formula; symmetry; functional; result
Ca2Pd3Al9; C2/c; DFT (r2SCAN); "formation energy relative to the convex hull 0.0 meV/atom; atomisation energy per atom 4.14 eV per atom; total DOS at the Fermi energy 0.17 per eV per atom; unenhanced Sommerfeld coefficient γ 5.5 mJ/(mol K²); volumetric mass density 4.45 g/cm^3"
Ag₃HfTe₄; P4̄3m; r2SCAN+rVV10; "formation energy relative to the convex hull 93 meV/atom; atomisation energy per atom 3.60 eV per atom; total DOS at the Fermi energy 0.96 per eV per atom; unenhanced Sommerfeld coefficient γ 18.16 mJ/(mol K²); volumetric mass density 6.65 g/cm^3; formation energy with SOC -0.325 eV per atom"